With PBEsol, we obtain for the (10-11) surface of Pt3Au2 (space group R-3m) (9.7 Å film) a density of electronic states g(E) within roughly 0.2 eV on either side of the Fermi level of 1.163 states/eV per atom.

In the lab, CoNi3 (Fm-3m) shows an ordered moment of 1.9 μB (for Co, neutron diffraction). Calculations on CoNi$_3$ (space group R$\bar{3}$m) with LDA yield a density of electronic states g(E) within roughly 0.2 eV on either side of the Fermi level of 1.314 states/eV per atom, an avg. Fermi velocity v$_F$ of 2.760 10⁵ m/s, a spin polarisation in the vicinity of the Fermi level of -72.99 % and a largest single-site spin moment (m$_{max}$) of 1.594 Bohr magnetons.

Calculations on Sr2CuO3 (space group Immm) (-1.5% biaxial strain in the (100) plane) with PBEsol yield a density of electronic states g(E) within roughly 0.2 eV on either side of the Fermi level of 0.115 states/eV per atom, a strain energy of 6.136 meV atom⁻¹ and a mean in-plane stress (negative in compression) of -4.367 GPa.

With optB88-vdW, we obtain for ScRu$_2$P$_2$ (space group I4/mmm) a density of electronic states g(E) within roughly 0.2 eV on either side of the Fermi level of 0.411 states/eV per atom.

With LDA, we obtain for perovskite-type Mn4C (space group Pm-3m) (+1.2% uniaxial strain along [001]) (remark: doubtful) a density of electronic states g(E) within roughly 0.2 eV on either side of the Fermi level of 0.871 states/eV per atom, a spin polarisation in the vicinity of the Fermi level of 51.85 %, a largest single-site spin moment (m$_{max}$) of 2.751 Bohr magnetons, a magnetocrystalline anisotropy per atom (positive favours an easy axis over an easy plane) of -0.003 meV atom⁻¹, a K$_u$ of -0.043 MJ/m³ and a local orbital moment on the most magnetic species of 0.025 Bohr magnetons.

With r2SCAN+SOC, we obtain for ordered Ta$_{0.5}$Nb$_{0.5}$W$_3$ (space group Cmmm) a density of electronic states g(E) within roughly 0.2 eV on either side of the Fermi level of 0.352 states/eV per atom.

With LDA+SOC, we obtain for HfWSe$_2$Te$_2$ (space group P3m1) a density of electronic states g(E) within roughly 0.2 eV on either side of the Fermi level of 0.344 states/eV per atom.

Calculations on dinickel silicide (Ni$_2$Si) (space group P6$_3$/mmc) (on the lattice of Pt2Si) with WC yield a density of electronic states g(E) within roughly 0.2 eV on either side of the Fermi level of 0.670 states/eV per atom and a largest single-site spin moment (m$_{max}$) of 0.000 Bohr magnetons.

Calculations on Sc$_2$TiCu$_3$ (space group Cmmm) (on the lattice of Sc2TiPd3) with r2SCAN yield a density of electronic states g(E) within roughly 0.2 eV on either side of the Fermi level of 0.873 states/eV per atom, a spin polarisation in the vicinity of the Fermi level of 25.35 % and a largest single-site spin moment (m$_{max}$) of 0.831 Bohr magnetons.

Calculations on LaGa$_2$Ge$_2$ (space group I4/mmm) with r2SCAN yield a density of electronic states g(E) within roughly 0.2 eV on either side of the Fermi level of 0.349 states/eV per atom, a Drude plasma energy ħω_p averaged over directions of 6.360 eV, a free-carrier plasma energy in the ab plane of 7.561 eV, a ħω_p,c of 2.649 eV, a ρ × λ (directional average) of 12.64 10⁻¹⁶ Ω m² and a ρλ perpendicular to the c-axis of 9.449 10⁻¹⁶ Ω m².

With LDA, we obtain for CsMnOSe (space group P4/nmm) (remark: not the ground state) a density of electronic states g(E) within roughly 0.2 eV on either side of the Fermi level of 0.841 states/eV per atom, a spin polarisation in the vicinity of the Fermi level of 98.16 % and a largest single-site spin moment (m$_{max}$) of 3.648 Bohr magnetons.

With PBEsol, we obtain for CrB-type yttrium monosilicide (-4.5% uniaxial strain along [010], other dimensions held) a density of electronic states g(E) within roughly 0.2 eV on either side of the Fermi level of 0.516 states/eV per atom, an avg. Fermi velocity v$_F$ of 4.410 10⁵ m/s, a strain energy of 32.37 meV atom⁻¹ and a σ (uniaxial, tension positive) of -11.54 GPa.

With r2SCAN+SOC, we obtain for HfTaNbC$_2$ (space group Imm2) (+2% biaxial strain in the (001) plane, other dimensions held) a density of electronic states g(E) within roughly 0.2 eV on either side of the Fermi level of 0.305 states/eV per atom.

Calculations on Ge$_3$Pb$_3$C$_2$ (space group Cm) with HSE06 yield a density of electronic states g(E) within roughly 0.2 eV on either side of the Fermi level of 0.175 states/eV per atom.

Calculations on IrPtSi (space group F$\bar{4}$3m) with HSE06 yield a density of electronic states g(E) within roughly 0.2 eV on either side of the Fermi level of 0.239 states/eV per atom and an avg. Fermi velocity v$_F$ of 12.75 10⁵ m/s.

With rVV10, we obtain for 2H-tantalum disulfide (space group P6$_3$/mmc) (+3% uniaxial strain along [1-100], other dimensions held) a density of electronic states g(E) within roughly 0.2 eV on either side of the Fermi level of 0.869 states/eV per atom, a strain energy of 10.09 meV atom⁻¹ and a σ (uniaxial, tension positive) of 5.303 GPa.

Calculations on the (110) Ti$_6$C$_5$ surface (space group C2/m) (4.4 Å film) with PBEsol yield a density of electronic states g(E) within roughly 0.2 eV on either side of the Fermi level of 0.778 states/eV per atom.

With r2SCAN+SOC, we obtain for Ti2GeSi3 (space group Pmm2) a density of electronic states g(E) within roughly 0.2 eV on either side of the Fermi level of 0.433 states/eV per atom.

Calculations on the (110) ordered TiNiGe$_{0.5}$Si$_{0.5}$ surface (space group Pmc2$_1$) (9.7 Å film) with r2SCAN yield a density of electronic states g(E) within roughly 0.2 eV on either side of the Fermi level of 0.789 states/eV per atom.